Calculated properties

When tin-119 Mössbauer spectra of Sn2Pd6Se (space group P-62m, no. 189) is calculated with DFT-r2SCAN, the isomer shift against CaSnO3 or SnO2 (Sn) is 1.65 mm/s, the quadrupole splitting (Sn) is -1.40 mm/s, the field gradient Vzz (Sn) is 16.8 ×10²¹ V/m² and the field gradient's asymmetry (Sn) is 0.00.

When tin-119 Mössbauer spectra of SnPd2Ge (space group P2_1/m, no. 11) is calculated with DFT-r2SCAN, the isomer shift against CaSnO3 or SnO2 (Sn) is 1.96 mm/s, the quadrupole splitting (Sn) is 0.72 mm/s, the field gradient Vzz (Sn) is -8.43 ×10²¹ V/m² and the field gradient's asymmetry (Sn) is 0.45.

When tin-119 Mössbauer spectra of SnAu14Ag (space group P4/mmm, no. 123) is calculated with DFT-r2SCAN, the isomer shift against CaSnO3 or SnO2 (Sn) is 2.00 mm/s, the quadrupole splitting (Sn) is -0.13 mm/s, the field gradient Vzz (Sn) is 1.62 ×10²¹ V/m² and the field gradient's asymmetry (Sn) is 0.00.

We ran DFT-r2SCAN on tin-119 Mössbauer spectra of SnPd2U2 (space group P4/mbm, no. 127) and found that its isomer shift against CaSnO3 or SnO2 (Sn) is 1.89 mm/s and its field gradient's asymmetry (Sn) is 0.00.

When tin-119 Mössbauer spectra of SnPd4Si3 (space group Pm, no. 6) is calculated with DFT-r2SCAN, the isomer shift against CaSnO3 or SnO2 (Sn) is 1.87 mm/s, the quadrupole splitting (Sn) is 0.76 mm/s, the field gradient Vzz (Sn) is -9.10 ×10²¹ V/m² and the field gradient's asymmetry (Sn) is 0.12.

When tin-119 Mössbauer spectra of Sn2RuMg (space group Cmcm, no. 63) is calculated with DFT-r2SCAN, the isomer shift against CaSnO3 or SnO2 (Sn) is 1.79 mm/s, the quadrupole splitting (Sn) is 1.28 mm/s, the field gradient Vzz (Sn) is -14.9 ×10²¹ V/m² and the field gradient's asymmetry (Sn) is 0.44.

When tin-119 Mössbauer spectra of SnRaTeO6 (space group P312, no. 149) is calculated with DFT-r2SCAN, the isomer shift against CaSnO3 or SnO2 (Sn) is 0.16 mm/s, the quadrupole splitting (Sn) is -0.40 mm/s, the field gradient Vzz (Sn) is 4.87 ×10²¹ V/m² and the field gradient's asymmetry (Sn) is 0.00.

We ran DFT-r2SCAN on the 119Sn Mössbauer spectrum of BaLaSn2 (space group Cmcm) and found that its isomer shift against CaSnO3 or SnO2 (Sn) is 2.01 mm/s, its quadrupole splitting (Sn) is 1.40 mm/s and its field gradient's asymmetry (Sn) is 0.68.

When tin-119 Mössbauer spectra of SnAl4Au3Y2 (space group P-4m2, no. 115) is calculated with DFT-r2SCAN, the isomer shift against CaSnO3 or SnO2 (Sn) is 1.79 mm/s, the quadrupole splitting (Sn) is 1.16 mm/s, the field gradient Vzz (Sn) is -13.9 ×10²¹ V/m² and the field gradient's asymmetry (Sn) is 0.00.

We ran DFT-r2SCAN on tin-119 Mössbauer spectra of SnPt5Mn2 (space group Pbam, no. 55) and found that its isomer shift against CaSnO3 or SnO2 (Sn) is 1.24 mm/s, its quadrupole splitting (Sn) is -0.55 mm/s and its field gradient Vzz (Sn) is 6.45 ×10²¹ V/m².

When tin-119 Mössbauer spectra of SnRh2La (space group Pmmn, no. 59) is calculated with DFT-r2SCAN, the isomer shift against CaSnO3 or SnO2 (Sn) is 1.59 mm/s, the quadrupole splitting (Sn) is -0.89 mm/s, the field gradient Vzz (Sn) is 10.3 ×10²¹ V/m² and the field gradient's asymmetry (Sn) is 0.46.

When tin-119 Mössbauer spectra of Bi2SnZr6 (space group P-62m, no. 189) is calculated with DFT-r2SCAN, the isomer shift against CaSnO3 or SnO2 (Sn) is 1.71 mm/s, the quadrupole splitting (Sn) is 0.86 mm/s, the field gradient Vzz (Sn) is -10.3 ×10²¹ V/m² and the field gradient's asymmetry (Sn) is 0.00.

We ran DFT-r2SCAN on tin-119 Mössbauer spectra of Sn2La5Si2 (space group Cmce, no. 64) and found that its isomer shift against CaSnO3 or SnO2 (Sn) is 1.98 mm/s, its quadrupole splitting (Sn) is -0.89 mm/s, its field gradient Vzz (Sn) is 10.5 ×10²¹ V/m² and its field gradient's asymmetry (Sn) is 0.31.

We ran r2SCAN+rVV10 on the 119Sn Mössbauer spectrum of RaAg2SnS4 (space group I222) and found that its isomer shift against CaSnO3 or SnO2 (Sn) is 1.34 mm/s, its quadrupole splitting (Sn) is -0.02 mm/s, its field gradient Vzz (Sn) is 0.27 ×10²¹ V/m² and its field gradient's asymmetry (Sn) is 0.17.

We ran DFT-r2SCAN on tin-119 Mössbauer spectra of Sn2Co2Ca2C (space group C2/m, no. 12) and found that its isomer shift against CaSnO3 or SnO2 (Sn) is 1.89 mm/s, its quadrupole splitting (Sn) is 1.27 mm/s, its field gradient Vzz (Sn) is 13.3 ×10²¹ V/m² and its field gradient's asymmetry (Sn) is 0.99.

When tin-119 Mössbauer spectra of SnTiS2 (space group P6_3/mmc, no. 194) is calculated with DFT-r2SCAN, the isomer shift against CaSnO3 or SnO2 (Sn) is 3.05 mm/s, the quadrupole splitting (Sn) is -1.00 mm/s, the field gradient Vzz (Sn) is 12.1 ×10²¹ V/m² and the field gradient's asymmetry (Sn) is 0.00.

When tin-119 Mössbauer spectra of Sn2BaIF5 (space group Pmma, no. 51) is calculated with DFT-r2SCAN, the isomer shift against CaSnO3 or SnO2 (Sn) is 3.71 mm/s, the quadrupole splitting (Sn) is 1.49 mm/s, the field gradient Vzz (Sn) is -18.0 ×10²¹ V/m² and the field gradient's asymmetry (Sn) is 0.02.

We ran DFT-r2SCAN on tin-119 Mössbauer spectra of Sn3Rh6SrSi (space group P-6m2, no. 187) and found that its isomer shift against CaSnO3 or SnO2 (Sn) is 1.69 mm/s, its quadrupole splitting (Sn) is -1.06 mm/s, its field gradient Vzz (Sn) is 12.3 ×10²¹ V/m² and its field gradient's asymmetry (Sn) is 0.53.

When tin-119 Mössbauer spectra of SnTaHf (space group I4/mmm, no. 139) is calculated with DFT-r2SCAN, the isomer shift against CaSnO3 or SnO2 (Sn) is 1.56 mm/s, the quadrupole splitting (Sn) is 0.24 mm/s, the field gradient Vzz (Sn) is -2.84 ×10²¹ V/m² and the field gradient's asymmetry (Sn) is 0.00.

We ran r2SCAN+rVV10 on tin-119 Mössbauer spectra of SnTlAsSe3 (space group P2_1/m, no. 11) and found that its isomer shift against CaSnO3 or SnO2 (Sn) is 3.35 mm/s, its quadrupole splitting (Sn) is 0.78 mm/s, its field gradient Vzz (Sn) is -8.92 ×10²¹ V/m² and its field gradient's asymmetry (Sn) is 0.57.

When the 119Sn Mössbauer spectrum of K2SnBr4 (space group P21212) is calculated with r2SCAN+rVV10, the isomer shift against CaSnO3 or SnO2 (Sn) is 4.24 mm/s, the quadrupole splitting (Sn) is 0.47 mm/s, the field gradient Vzz (Sn) is -5.39 ×10²¹ V/m² and the field gradient's asymmetry (Sn) is 0.61.

When tin-119 Mössbauer spectra of SnBi2Ag3Te6 (space group C2/m, no. 12) is calculated with r2SCAN+rVV10, the isomer shift against CaSnO3 or SnO2 (Sn) is 2.97 mm/s, the quadrupole splitting (Sn) is -0.07 mm/s, the field gradient Vzz (Sn) is 0.78 ×10²¹ V/m² and the field gradient's asymmetry (Sn) is 0.51.

We ran DFT-r2SCAN on tin-119 Mössbauer spectra of SnCaGeO5 (space group C2/c, no. 15) and found that its isomer shift against CaSnO3 or SnO2 (Sn) is 0.05 mm/s, its quadrupole splitting (Sn) is 1.31 mm/s, its field gradient Vzz (Sn) is -15.7 ×10²¹ V/m² and its field gradient's asymmetry (Sn) is 0.21.

We ran r2SCAN+rVV10 on the 119Sn Mössbauer spectrum of Sr3SnBi4 (space group Pmn21) and found that its isomer shift against CaSnO3 or SnO2 (Sn) is 2.57 mm/s, its quadrupole splitting (Sn) is -0.48 mm/s, its field gradient Vzz (Sn) is 5.80 ×10²¹ V/m² and its field gradient's asymmetry (Sn) is 0.05.

We ran r2SCAN+rVV10 on tin-119 Mössbauer spectra of SnSbTe3 (space group P2_1/m, no. 11) and found that its isomer shift against CaSnO3 or SnO2 (Sn) is 2.74 mm/s and its quadrupole splitting (Sn) is 0.03 mm/s.

When tin-119 Mössbauer spectra of SnAlZn2Sr (space group I4mm, no. 107) is calculated with DFT-r2SCAN, the isomer shift against CaSnO3 or SnO2 (Sn) is 1.84 mm/s, the quadrupole splitting (Sn) is 0.05 mm/s, the field gradient Vzz (Sn) is -0.54 ×10²¹ V/m² and the field gradient's asymmetry (Sn) is 0.00.

We ran DFT-r2SCAN on the 119Sn Mössbauer spectrum of HoPdSn (space group P-62m) and found that its isomer shift against CaSnO3 or SnO2 (Sn) is 1.68 mm/s, its quadrupole splitting (Sn) is -0.80 mm/s, its field gradient Vzz (Sn) is 9.18 ×10²¹ V/m² and its field gradient's asymmetry (Sn) is 0.58.

When tin-119 Mössbauer spectra of SnPb2GeS5 (space group Cmc2_1, no. 36) is calculated with r2SCAN+rVV10, the isomer shift against CaSnO3 or SnO2 (Sn) is 3.47 mm/s, the quadrupole splitting (Sn) is 0.99 mm/s, the field gradient Vzz (Sn) is -11.9 ×10²¹ V/m² and the field gradient's asymmetry (Sn) is 0.04.

When the 119Sn Mössbauer spectrum of BaAuSn2Ge (space group I4mm) is calculated with DFT-r2SCAN, the isomer shift against CaSnO3 or SnO2 (Sn) is 2.34 mm/s, the quadrupole splitting (Sn) is 1.22 mm/s, the field gradient Vzz (Sn) is -13.3 ×10²¹ V/m² and the field gradient's asymmetry (Sn) is 0.83.

We ran DFT-r2SCAN on tin-119 Mössbauer spectra of SnPd4Ba2Sb3 (space group P-4m2, no. 115) and found that its isomer shift against CaSnO3 or SnO2 (Sn) is 2.16 mm/s, its quadrupole splitting (Sn) is 1.52 mm/s, its field gradient Vzz (Sn) is -18.4 ×10²¹ V/m² and its field gradient's asymmetry (Sn) is 0.00.

We ran DFT-r2SCAN on the 119Sn Mössbauer spectrum of MgGa4Sn (space group P-1) and found that its isomer shift against CaSnO3 or SnO2 (Sn) is 2.61 mm/s, its quadrupole splitting (Sn) is 0.62 mm/s, its field gradient Vzz (Sn) is -7.02 ×10²¹ V/m² and its field gradient's asymmetry (Sn) is 0.63.

We ran DFT-r2SCAN on tin-119 Mössbauer spectra of Sn2Ag3Mg (space group Cmcm, no. 63) and found that its isomer shift against CaSnO3 or SnO2 (Sn) is 2.36 mm/s, its quadrupole splitting (Sn) is 0.82 mm/s, its field gradient Vzz (Sn) is -8.65 ×10²¹ V/m² and its field gradient's asymmetry (Sn) is 0.94.